r2SCAN and r2SCAN+rVV10 predicts that MgHgCd2S4 (I-42m) has a largest electro-optic tensor element rij of 5.53 pm/V, a maximum electro-optic figure of merit n³r of 70.9 pm/V and a largest electro-optic n³r normalised to the permittivity along the field of 6.88 pm/V.